First-principles data

ScI₃ (scandium iodide) (R3̄), Zn_Sc by r2SCAN+rVV10 with HSE06 band edges (remark: further charges may be stable) -> zero-phonon line for electron capture in charge state 0 2.26 eV, relaxation energy E_rel (electron capture, initial charge 0) 0.87 eV, mean phonon energy of the q → q − 1 electron-capture transition with q = 0 14 meV, lower limit on the Huang–Rhys factor for electron capture by a center of charge 0 61.9, classical barrier for nonradiative electron capture in the 0 charge state 0.55 eV, photoluminescence peak energy for radiative recombination of a conduction-band electron with the defect in charge state 0 1.39 eV